Formula; Symmetry; Method; Plasma frequency [eV]; Rms Fermi velocity [×10⁵ m/s]; Resistivity times mean free path [×10⁻¹⁶ Ω m²]; Lowest plasma frequency [eV]; Highest plasma frequency [eV]; Resistivity times mean free path along best axis [×10⁻¹⁶ Ω m²]
Ag5 Br1 Cl5; C2/m, no. 12; DFT (r2SCAN); 1.98; 3.13; 40.6; 0.28; 3.14; 16.3
Bi8 La4 Rh3; P-4m2, no. 115; r2SCAN+rVV10; 3.32; 4.08; 20.8; 1.22; 3.98; 14.8
Al1 Sc1 Y1; P-62m, no. 189; DFT (r2SCAN); 2.77; 3.15; 22.4; 1.01; 4.58; 8.57
Ag2 S4 Sn1 Y1; P2/m, no. 10; DFT (r2SCAN); 3.24; 7.27; 34.7; 2.49; 3.85; 25.4